a learned potential, harmonic, at constant volume, without any electrons' part, on a structure that the potential relaxed and DFT didn't gives Ba2HfZrPd4 (space group P4/mmm, #123) a harmonic vibrational heat capacity at T = 298 K using a machine-learning force field (MLFF) of 195.2 J/(mol K).